* monoclinic LaPO4: r2SCAN highest phonon frequency 1162 cm-1, highest longitudinal phonon frequency at gamma 1162 cm-1, mean phonon frequency 458 cm-1, Debye temperature of the mean phonon frequency 879 K, widest phonon gap 307 cm-1, zero point energy 85.3 meV/atom
* HgGeSe in C2/m: r²SCAN + spin-orbit coupling (remark: The undoped crystal's own electrons and holes change the coefficient by 10 μV/K or more up to 10²⁰ per cm³ at 300 K, up to 10²⁰ at 600 K and up to 10²⁰ at 900 K, and the second set's often at heavier doping and lower temperature too. Those values, of which some even have their sign reversed, hang on the overlap, and on giving electrons and holes the same relaxation time. r2SCAN can close a real gap. HSE06 gives these bands no gap) undoped Seebeck coefficient (best conducting, 300 K) -22 μV/K, undoped Seebeck coefficient (best conducting, 600 K) -39 μV/K, undoped Seebeck coefficient (best conducting, 900 K) -53 μV/K, undoped Seebeck coefficient (second, 300 K) -1 μV/K
* ZnN2H6Se4 in P2_1, p-type carriers: r²SCAN + spin-orbit coupling (remark: The undoped crystal's own electrons and holes change the coefficient by 10 μV/K or more up to 10¹⁸ per cm³ at 900 K, and the second set's often at heavier doping and lower temperature too. Those values hang on the gap, and on giving electrons and holes the same relaxation time. r2SCAN usually makes a gap too narrow. HSE06 gives these bands a gap of 1.80 eV) Seebeck coefficient at 300 K (doping 1e+18 per cm³) 613 μV/K, Seebeck coefficient at 300 K (doping 1e+19 per cm³) 416 μV/K, Seebeck coefficient at 300 K (doping 1e+20 per cm³) 231 μV/K, Seebeck coefficient at 300 K (doping 1e+21 per cm³) 88 μV/K
* V2RuNiSn2 in I-42d, on the lattice of Ta2RuNiSn2: MACE-MPA-0 (machine-learned potential) lowest optical phonon at the zone centre (negative if imaginary) 68.60 cm⁻¹